DFT results

cubic AsTe [Fm-3m, no. 225] was studied in GGA-PBEsol, where its volume of the conventional unit cell equals 200.3 Å³ and its number of formula units Z equals 4.

trigonal ScGe2SbS5 [P3m1, no. 156] was studied in LDA, where its cell volume V equals 180.3 Å³, its number of formula units Z equals 1 and its volume per atom equals 20.03 Å³.

Within MACE-MPA-0 (machine-learned potential), orthorhombic CdSnGeO4 [Pmc21, no. 26] (remark: doubtful: it relaxed to a cell whose proportions differ from the given one's by over 8%) is found to have a cell volume V of 191.3 Å³ and a number of formula units Z of 2.

orthorhombic CdHg2ZnTeS3 [Amm2, no. 38] was studied in HSE, where its cell volume equals 424.4 Å³, its number of atoms in the cell equals 16 and its volume per atom equals 26.53 Å³.

tetragonal TaMo2Ga [P4/mmm, no. 123] was studied in r²SCAN, where its volume of the unit cell equals 63.86 Å³ and its number of formula units Z equals 1.

Within GGA-PBEsol, tetragonal Na2KPO4 [I-42m, no. 121] is found to have a volume of the unit cell of 222.7 Å³ and a number of formula units Z of 2.

Within PET-MAD-S 1.6 (machine-learned potential), tetragonal HfTi3C4 [P4/mmm, no. 123] is found to have a cell volume of 86.77 Å³ and a number of formula units Z of 1.

rhombohedral CaPbPt3O8 [R3m, no. 160] was studied in SevenNet-0 (machine-learned potential), where its cell volume (hexagonal axes, 39 atoms) equals 554.2 Å³.

Within vdW-DF3-opt2, orthorhombic Ba3Gd2P4S16 [Pbcn, no. 60] is found to have a volume of the unit cell (Z = 4) of 2454 Å³.

tetragonal SrAg2Al2 [P4/nmm, no. 129] was studied in r2SCAN+rVV10+SOC, where its cell volume V equals 216.8 Å³ and its number of atoms in the cell equals 10.

monoclinic KHO [P21, no. 4] was studied in SevenNet-0 (machine-learned potential), where its unit cell volume (Z = 2) equals 85.80 Å³ and its volume per atom equals 14.30 Å³.

Within r²SCAN, tetragonal PdPtNi2Ge2 [P4mm, no. 99] is found to have a volume of the unit cell of 81.24 Å³, a number of atoms in the cell of 6 and a volume per atom of 13.54 Å³.

Within r2SCANh, tetragonal Ca4HfN4 [I-42m, no. 121] is found to have a conventional cell volume (Z = 2) of 383.2 Å³ and a volume per atom of 21.29 Å³.

rhombohedral InGaAsSb [R3m, no. 160] was studied in LDA, where its cell volume (hexagonal axes) equals 329.2 Å³ and its number of atoms in the cell equals 12.

Within r²SCAN, CsUVO6 [P21/c] is found to have a unit cell volume of 635.0 Å³, a number of formula units Z of 4 and a volume per atom of 17.64 Å³.

Pb6Se2STe3 [Cm] was studied in GGA-PBEsol, where its cell volume equals 728.1 Å³ and its number of formula units Z equals 2.

orthorhombic ZrSiSe4 [Cmc21, no. 36] was studied in r2SCAN+rVV10, where its conventional cell volume equals 573.4 Å³ and its number of formula units Z equals 4.

antiperovskite Co4N was studied in GGA-PBEsol, where its volume of the unit cell equals 49.94 Å³, its number of formula units Z equals 1 and its volume per atom equals 9.988 Å³.

cubic CrRu [Pm-3m, no. 221] was studied in r²SCAN, where its volume of the unit cell equals 26.71 Å³ and its number of formula units Z equals 1.

monoclinic Cu2PtO5 [C2/c, no. 15] was studied in r²SCAN, where its cell volume equals 327.7 Å³, its number of atoms in the cell equals 32 and its volume per atom equals 10.24 Å³.

Within MACE-MPA-0 (machine-learned potential), MgZn4O5 [R-3m] is found to have a unit cell volume (hexagonal axes) of 302.4 Å³ and a number of formula units Z of 3.

Within r²SCAN, SrZrN2 [P4/nmm] is found to have a unit-cell volume (8 atoms) of 136.4 Å³.

Within PBE0-1/3, rhombohedral CdTe [R3m, no. 160] is found to have a unit cell volume (hexagonal axes) of 629.8 Å³ and a number of formula units Z of 9.

Within GGA-PBEsol, body-centered cubic Ta is found to have a cell volume V (2 atoms) of 35.31 Å³.

Within SOGGA11, chalcopyrite CuBSe2 [I-42d, no. 122] is found to have a volume of the unit cell (Z = 4) of 268.5 Å³.

TaS [Cm] was studied in GGA-PBEsol, where its cell volume V equals 127.4 Å³ and its number of atoms in the cell equals 8.

Within r2SCAN+U, trigonal MgMnTeO6 [P312, no. 149] is found to have a unit cell volume (Z = 1) of 97.02 Å³.

Within r2SCAN+U, triclinic CuV6O15 [P1, no. 1] is found to have a volume of the conventional unit cell (Z = 2) of 524.0 Å³ and a volume per atom of 11.91 Å³.

monoclinic TlMoCl6 [Cm, no. 8] was studied in HSE, where its cell volume (16 atoms) equals 513.3 Å³.

Within r²SCAN, cubic LiMg2Tl [Fm-3m, no. 225] is found to have a unit cell volume (16 atoms) of 326.6 Å³.

Within r2SCAN+U, monoclinic Rb2ZnNp3O12 [C2/m, no. 12] is found to have a cell volume V (36 atoms) of 623.5 Å³.

orthorhombic Mg2PbSnS4 [Pmm2, no. 25] was studied in r2SCAN+rVV10, where its unit-cell volume (Z = 1) equals 173.4 Å³.